Computed values

Within DFT-PBEsol, Ba2In2MnO6 (space group I4/mmm) (remark: another spin order may be lower) is found to have a total moment μ_tot of 4.08 μB per formula unit.
Mn3Co2Ni (space group P4/mmm) was studied in DFT-PBEsol (remark: another spin order may be lower), where its total spin moment per formula unit equals 12.58 μB.
LaNpF6 (space group Imm2) was studied in DFT (r2SCAN), where its magnetic moment per formula unit equals 4.0 μB.
Zr2VCrGe2 (space group Immm) was studied in DFT (r2SCAN) (remark: doubtful; another spin order may be lower), where its magnetic moment equals 0.61 μB per formula unit.
LaMnFeSi2 (space group I-4m2) was studied in optB86b-vdW (remark: other calculations of this phase find no net moment), where its magnetic moment equals 2.78 μB/formula unit.
BiVS2Se2 (space group P3m1) was studied in r2SCAN+rVV10 (remark: another spin order may be lower), where its net magnetic moment equals 0.98 μB per formula unit.
Within hybrid DFT (HSE06), RhAgP2O8 (space group C2/m) is found to have a total magnetic moment per formula unit of 0.00 μB.
Ta2RuAu (space group P4/nmm) was studied in DFT (r2SCAN), where its net magnetic moment equals 0.00 μB/formula unit.
Within r2SCAN+U, K3NpMo2O10 (space group P-1) is found to have a net moment of 0.00 μB/formula unit.
Within r2SCAN+D4, As2Te (space group P-3m1) is found to have a total spin moment of 0.00 μB/formula unit.
RaBaI3 (space group Cmc21) was studied in r2SCAN+rVV10, where its net magnetic moment equals 0.00 μB/formula unit.
BaCo4Cu5Ge4 (space group I4/mcm) was studied in DFT-PBE (remark: another spin order may be lower), where its total magnetic moment per formula unit equals 5.92 μB.